According to DFT (r2SCAN), tetragonal La$_2$MgCu$_2$ [#127] has a phonon energy ħω below which 50% of the resistivity ρ(77 K) arises of 8.3 meV.
At the DFT (r2SCAN) level, Nd2Zn17 [R-3m] shows a phonon energy ħω below which 50% of the resistivity ρ(77 K) arises of 13 meV.